Task: estimate the r2SCAN result for Ti-vacancy-assisted migration of Ti-site Zn in rock salt TiN.
Answer: migration energy (Em) for three-dimensional transport 3.54 eV and energy of the highest saddle point for an impurity jump 0.99 eV